Calculated properties

Cs₃ZnF₆ (space group P1̄, no. 2) | PET-MAD-S 1.6 (machine-learned potential) (remark: doubtful) | lowest optical phonon at the zone centre (negative if imaginary): 30.85 cm⁻¹
MgS2C2O6F6 (space group R-3), sheet, 1 layer | rVV10 | mean electron mass: 0.70 electron masses
SrPd5Bi2 (space group Immm), (001) surface, 11.5 Å film | DFT-PBEsol | surface energy: 1.0 J/m²
ScAl₂Sn (space group I4/mmm, no. 139) | DFT (r2SCAN) | plasma frequency: 5.28 eV | rms Fermi velocity: 8.19 ×10⁵ m/s | resistivity times mean free path: 15.0 ×10⁻¹⁶ Ω m² | lowest plasma frequency: 5.26 eV | highest plasma frequency: 5.29 eV | resistivity times mean free path along best axis: 14.7 ×10⁻¹⁶ Ω m²
Ni2Ag2Cu2Al9 (space group P3m1), Fe substituting for Cu (site 2 of 2), 1 in 6 | GAM | density of states within about 0.4 eV of the Fermi level: 0.249 states/eV per atom
manganese aluminum (MnAl) (space group Pm3̄m, no. 221), +0.75% strain applied along the [111] axis | CHGNet 0.3.0 (machine-learned potential) | volume: 13 Å³ per atom
Mg5Pt2AgIn2 (space group P4/mbm) | DFT (r2SCAN) | states at the Fermi level: 0.35 per eV per atom
Ta₅NbRu₄ (space group C2/m, no. 12) | DFT (r2SCAN) | field gradient Vzz (Nb): 0.65 ×10²¹ V/m² | field gradient's asymmetry (Nb): 0.16 | quadrupole coupling size (Nb): 5.05 MHz | highest NQR line (Nb): 0.840 MHz
antimony pentafluoride (SbF₅) (space group C2/c, no. 15), at a temperature of 300 K | r2SCAN+rVV10 | frequency below which heat is carried (50%): 59 cm-1 | frequency below which heat is carried (90%): 279 cm-1
CdSnGeAsP (space group P1) | r2SCAN+SOC (remark: The undoped crystal's own electrons and holes change the coefficient by 10 μV/K or more up to 10²⁰ per cm³ at 300 K, up to 10²⁰ at 600 K and up to 10²⁰ at 900 K, and the second set's often at heavier doping and lower temperature too. Those values, of which some even have their sign reversed, hang on the overlap, and on giving electrons and holes the same relaxation time. r2SCAN can close a real gap. HSE06 gives these bands a gap of 0.04 eV) | undoped Seebeck coefficient (third, 300 K): -30 μV/K | undoped Seebeck coefficient (third, 600 K): -47 μV/K | undoped Seebeck coefficient (third, 900 K): -44 μV/K
Cu2NiS3 (space group Imm2) | DFT (r2SCAN) | mean spins with what they induce (Ni): 1.33 μB
RbLaTe₂O₈ (space group C2/c, no. 15) | DFT (r2SCAN) | mean Bader basin volume (Rb): 23.8 Å³ | mean Bader basin volume (La): 18.2 Å³ | mean Bader basin volume (Te): 8.9 Å³ | mean Bader basin volume (O): 14.1 Å³
CsLiAgCl₂I (space group P2₁, no. 4) | DFT (r2SCAN) | mean distance from Li to its 2 nearest neighbours: 2.286 Å | mean distance from Ag to its 2 nearest neighbours: 2.570 Å
La₃FeRu₂Co₆ (space group C2/m, no. 12) | SevenNet-0 (machine-learned potential) | shear modulus (Hill average): 26.00 GPa | Young's modulus (Hill average): 71.57 GPa | highest zone-centre vibration of the computed cell: 256.9 cm⁻¹ | energy of mixing from LaRuCo2 and LaFeCo2 in the R-3m structure: -15.75 meV/atom | Poisson's ratio (Hill average): 0.376 | longitudinal speed of sound in a polycrystal: 4.083 km/s
Hf₃Ag₅ (space group P4/mmm, no. 123) | DFT (r2SCAN) | states at the Fermi level per eV per atom of its element (Hf 5d): 1.02 | states at the Fermi level per eV per atom of its element (Ag 4d): 0.034
NaBiSe₂ (space group R3̄m, no. 166) | HSE06 with spin-orbit coupling where it matters, over all directions | mean electron mass: 0.24 electron masses